Sc2SeS [R-3m], spin-orbit: if heavy
functional: DFT (r2SCAN)
logarithmic moment ω_log of the Eliashberg spectral function at the r2SCAN level, after any spin-orbit correction: 17.5 meV
clean-limit London penetration depth: 63 nm
intrinsic coherence length ξ0 (r²SCAN, SOC-corrected where applicable): 361 nm
spread of the SC gap Δ(k) over the FS (r2SCAN, incl. any SOC correction): 72 %
λ⟨ω²⟩ (r2SCAN, with any SOC correction): 209 meV²

TiVC2 [Pmmn], spin-orbit: if heavy
functional: DFT (r2SCAN)
logarithmic moment ω_log of the Eliashberg spectral function at the r2SCAN level, after any spin-orbit correction: 30.7 meV
London magnetic penetration depth of the defect-free crystal (r2SCAN plus any SOC correction): 54 nm
intrinsic coherence length ξ0 (r²SCAN, SOC-corrected where applicable): 27 nm
spread of the SC gap Δ(k) over the FS (r2SCAN, incl. any SOC correction): 70 %
λ⟨ω²⟩ (r2SCAN, with any SOC correction): 1483 meV²